| compound | space group | theory | conventional cell volume (36 atoms) [Å³] | volume per atom [Å³] |
|---|---|---|---|---|
| W₃GeSi₅ | Fmm2, #42 | MACE-MPA-0 (machine-learned potential) | 495.8 | 13.77 |